DFT results

Within vdW-DF-C09, Ge3SnZr2O9 (Cmmm) (at 12 GPa) (remark: doubtful) is found to have a m_h* (harmonic average over directions) of 1.431 m_e. berndtite (tin disulfide) (No. 164) ((0001) biaxial strain, ε = -1%) was studied in r²SCAN+D3(BJ), where its m_h* (harmonic average over directions) equals 0.594 m_e, its strain energy equals 2.454 meV atom⁻¹ and its mean biaxial stress (tension positive) equals -1.728 GPa. rutile-type silica was studied in PBE, where its m_h* (harmonic average over directions) equals 1.281 m_e. ordered W0.5Mo0.5SSe (No. 6) ((001) biaxial strain, ε = +3%) was studied in rev-vdW-DF2, where its m_h* (harmonic average over directions) equals 0.697 m_e, its strain energy equals 24.43 meV atom⁻¹ and its mean biaxial stress (tension positive) equals 6.652 GPa. ordered Mg0.5Zn0.5Se (No. 156) was studied in LDA, where its m_h* (harmonic average over directions) equals 0.325 m_e. Within mBJ, M'-yttrium tantalate is found to have a m_h* (harmonic average over directions) of 2.250 m_e. ordered Zr0.75Ti0.25NiSn (No. 215) was studied in PBE, where its m_h* (harmonic average over directions) equals 0.693 m_e, its polycrystalline shear modulus in the Voigt-Reuss-Hill approximation equals 72.11 GPa, its E_Hill equals 180.9 GPa, its Γ-point frequency of the computational cell's topmost phonon branch equals 233.5 cm^-1, its Poisson's ratio (Voigt–Reuss–Hill average) equals 0.255 and its isotropic aggregate V_P equals 5.383 km s⁻¹. LuInGa2O6 (No. 164) was studied in LAK, where its m_h* (harmonic average over directions) equals 2.124 m_e. Cd3Al2SnO8 (No. 8) was studied in PBE (remark: doubtful), where its m_h* (harmonic average over directions) equals 3.870 m_e. ordered Ge0.125Si0.875C (No. 156) (-2.25% axial strain along [0001] at fixed cross-section) was studied in PBE, where its m_h* (harmonic average over directions) equals 0.715 m_e, its strain energy equals 9.200 meV atom⁻¹ and its uniaxial tensile stress (negative in compression) equals -12.32 GPa. Within r2SCAN, hexagonal zinc telluride (No. 186) is found to have a m_h* (harmonic average over directions) of 0.284 m_e. Experimentally, ZnTe (phase not stated) has a hole mass of 0.6 m_e (weighted average). LuYO3 (P3m1) was studied in SCAN, where its m_h* (harmonic average over directions) equals 0.933 m_e.